| Compound | Space group | Functional | Polycrystalline P-wave velocity [km/s] | Polycrystalline transverse sound velocity [km/s] | Elastic-constant Debye temperature TD [K] |
|---|---|---|---|---|---|
| ZrCoZnIn | F-43m | SevenNet-l3i5 (machine-learned potential) | 4.265 | 1.506 | 200.3 |
| Mg2CdZnSe4 | Cm | GGA-PBEsol | 4.112 | 1.954 | 221.9 |
| Mo2WAl | Fm-3m | PET-OMAD-S (machine-learned potential) | 5.117 | 2.086 | 283.9 |
| CuAg7 | Fm-3m | MACE-MPA-0 (machine-learned potential) | 3.557 | 1.688 | 218.3 |
| cubic YGa12 | Fm-3m | PET-MAD-S 1.6 (machine-learned potential) | 4.459 | 2.624 | 308.1 |
| monoclinic SnPb3O8 | Pm | GGA-PBEsol | 4.244 | 2.185 | 310.2 |
| orthorhombic MnNi5 | Cmmm | GGA-PBEsol | 6.219 | 3.417 | 515.4 |
| monoclinic In3GaAlAs2Sb3 | Cm | GGA-PBEsol | 3.997 | 2.209 | 237.2 |